DFT results

With r2SCAN meta-GGA, we obtain for a (101)-oriented surface of tetragonal Mg4In2N in I4_1/amd (terminated by In over Mg, In and Mg) a work function φ of 4.0 eV. Calculations on In2SbAs in P-4m2 with r2SCAN meta-GGA yield a volume of 32 Å³/atom. Calculations on a (101)-oriented surface of tetragonal Zr2Ni2Sn in P4_2/mnm (non-spin-polarized) with r2SCAN meta-GGA yield a surface energy σ of 1.7 J m-2. With RPBE, we obtain for cubic Cs2SnBr6 a ΔHf of -1.3 eV per atom.